Computed values

When the (0001) surface of hexagonal Mn3Ge (P63/mmc) (ending in Mn3Ge over Mn3Ge) is calculated with r²SCAN, the Mn surface-atom displacement along the outward normal, referenced to the slab center is 0.04 angstrom and the Ge surface-atom displacement along the outward normal, referenced to the slab center is 0.16 angstrom. We ran r2SCAN + SOC on hole carriers in BaLa2O4 (Fd-3m) and found that its peak thermoelectric power factor per relaxation time at 300 K is 22 ×10¹⁰ W/(m K² s), its peak thermoelectric power factor per relaxation time at 600 K is 25 ×10¹⁰ W/(m K² s) and its peak thermoelectric power factor per relaxation time at 900 K is 23 ×10¹⁰ W/(m K² s). We ran r²SCAN on HfCu2Au8 (C2/m) and found that its principal component of the electric field gradient at the copper site is -0.32 ×10²¹ V/m² and its Cu quadrupolar asymmetry parameter η_Q is 0.81. We ran PET-OMat-S (machine-learned potential) on VFePtPd (I-4m2) and found that its E_form is -0.3 eV/atom. When CsSrF3 (R-3c) is calculated with r2SCAN shifted to the HSE06 gap, the lowest photon energy with direct absorption coefficient α_dir ≥ 1 μm⁻¹ is 8.53 eV, the calculated absorption threshold measured from the band-gap energy is 0.05 eV, the lowest photon energy with direct absorption coefficient α_dir ≥ 10 μm⁻¹ is 9.45 eV, the linear absorption coefficient (direct transitions, 589 nm) is 0.00 per μm and the ideal solar cell efficiency for a 0.5 μm thick absorber with direct absorption only is 0.0 %. We ran r²SCAN on Cu6TaVS8 (P-4m2) (at 600 K) and found that its lattice thermal conductivity κ_L is 2.5 W/m-K, its κ_lat without phonon-isotope scattering is 2.5 W/m-K, its κ_ph with boundary scattering for 100 nm grains is 1.5 W/m-K, its phonon thermal diffusivity D_ph is 1.2 mm²/s, its C_V is 2.00 MJ/(m³ K) and its anharmonic phonon line width in % of frequency (heat-capacity-weighted average) is 5.5. We ran GAM on Cd2Si2PAs3 (P1) (P1 order with 58% unlike pairs) (remark: doubtful: it includes the strain energy of another functional's geometry) and found that its energy relative to the C2 ordering is 110.7 meV per atom. When Sr3Fe2RuO9 (P-3m1) is calculated with r2SCAN+U, the local magnetic moment on Fe is 3.73 μ_B and the local magnetic moment on Ru is -1.41 μ_B. When Ag vacancy in beta-AgVO3 (Cm) (site 2a at 0.3 0 0.91) is calculated with r2SCAN with HSE06 band edges (remark: further charges may be stable), the (0/1−) charge transition level above the VBM is 0.56 eV and the (0/1−) charge transition level below the CBM is 2.30 eV. We ran r2SCAN+U on Mn3V2Si3O12 (P-1) and found that its saturation magnetisation μ_0M_s is 1.07 T. We ran r2SCAN with HSE06 band edges on interstitial O in MgGa4O7 (C2/c) and found that its ZPL position for hole capture by a center of charge -1 is 2.52 eV and its relaxation energy for hole capture in charge state -1 is 1.80 eV. When Tl2Fe2O7 (R-3m) is calculated with r2SCAN+U, the mean Bader atomic volume of thallium is 15.0 Å^3, the mean Bader atomic volume of iron is 7.0 Å^3 and the mean Bader atomic volume of oxygen is 11.8 Å^3. When Cu2CoSnS4 (I-42m) is calculated with r²SCAN (remark: not the ground state), the softest optical mode frequency at q = 0 (negative if unstable) is 81.28 cm-1. When n-type conduction in Li(NH3)B3H8 (Cc) is calculated with HSE06 + SOC, the peak thermoelectric power factor per relaxation time at 300 K is 11 ×10¹⁰ W/(m K² s), the peak thermoelectric power factor per relaxation time at 600 K is 25 ×10¹⁰ W/(m K² s) and the peak thermoelectric power factor per relaxation time at 900 K is 32 ×10¹⁰ W/(m K² s). We ran Boltzmann equation in r2SCAN+D4 on Al2Ge4O11 (P-1) (temperature: 300) and found that its r2SCAN BTE lattice thermal conductivity at 300 K, averaged over x, y and z is 7.50 W/m-K, its smallest principal value of the lattice thermal conductivity tensor at 300 K from r²SCAN with van der Waals interactions is 2.52 W/m-K, its lattice thermal conductivity anisotropy ratio κ_max/κ_min at 300 K (BTE, r2SCAN) is 4.96, its mean relative phonon linewidth at 300 K (dispersion-corrected r2SCAN) is 1.8 % and its proportion of κ_L due to wave-like phonon tunnelling at 300 K (Boltzmann equation, r2SCAN) is 5.61 %. We ran r2SCAN+U on BaInVF6 (P3m1) and found that its root-mean-square displacement of Ba along one axis at 298 K is 0.120 angstrom, its root-mean-square displacement of In along one axis at 298 K is 0.168 angstrom, its root-mean-square displacement of V along one axis at 298 K is 0.098 angstrom and its root-mean-square displacement of F along one axis at 298 K is 0.145 angstrom.